Formula & Space group & Functional & Result & observed \\
\hline
rubidium sodium yttrium fluoride (RbNaYF₅) & C2/c & r2SCAN shifted to the HSE06 gap & n(589 nm) at 3° from c 1.36; index of refraction along b at a wavelength of 589 nm 1.38; principal refractive index at 589 nm (axis close to the bc-plane normal) 1.38 & - \\
SnS₂ (stannic sulfide) & R3̄m & r2SCAN+rVV10 shifted to the HSE06 gap & refractive index at 589 nm (E ⊥ c) 2.85; refractive index for 589 nm light polarised parallel to the c-axis 2.73 & SnS2 (P-3m1): refractive index = 2.85 (in the basal plane), refractive index = 2.16 (along c) \\
manganese silicide (Mn₄Si₇) & P4̄c2 & r2SCAN shifted to the HSE06 gap & refractive index at 589 nm (E ⊥ c) 3.92; refractive index for 589 nm light polarised parallel to the c-axis 5.35 & - \\
LiBrCl4 & P-1 & r2SCAN+rVV10 shifted to the HSE06 gap & 589 nm refractive index along an indicatrix axis inclined at 55° to a 1.61; refractive index at 589 nm for light polarized at 26° to b 2.50; n(589 nm) at 11° from c 2.80 & - \\